At the PBE+U level, Na<sub>2</sub>ZnCr<sub>2</sub>O<sub>6</sub> (Fdd2, no. 43) (remark: another spin order may be lower) shows a magnetic moment per formula unit of 4.00 μB. According to DFT (PBEsol), Sc<sub>2</sub>Zr<sub>3</sub>Ge<sub>4</sub> (P2<sub>1</sub>/c, no. 14) has a total spin moment of 0.00 μB/formula unit. According to r2SCAN+rVV10, KH<sub>2</sub>Br<sub>3</sub> (C2/c, no. 15) has a total magnetic moment per formula unit of 0.00 μB. At the SCAN+rVV10 level, RhCo<sub>3</sub>P (Pm-3m, no. 221) (remark: another spin order may be lower) shows a magnetic moment of 5.73 μB/formula unit.